First-principles data

Mn2IrNi3Ga2 (P-4m2) | DFT (LDA) | orbital moment of the most magnetic element 0.063 μ_B | VRH Poisson's ratio 0.338 | longitudinal sound velocity vl (polycrystalline) 5.406 km/s | S-wave velocity of the polycrystalline material 2.675 km/s | θD from the mean sound velocity 393.5 K